Q: What does r2SCAN meta-GGA give for BNbO4 (F-43m) (+2% biaxial strain in the (001) plane, other dimensions held)?
A: The ⟨d_NN⟩ is 1.544 Å, the shortest O nearest-neighbour distance is 1.482 Å and the distance from O to its farthest first-shell neighbor is 1.482 Å.

Task: estimate the r2SCAN+rVV10 result for BaYTe2 (R-3m).
Answer: barium 5p occupation number per atom 6.0, occupied Ba 5p band centre relative to E_F -14.77 eV, yttrium 4d occupation number per atom 2.1, tellurium 5s occupation number per atom 1.7, occupied Te 5s band centre relative to E_F -12.25 eV and tellurium 5p occupation number per atom 4.9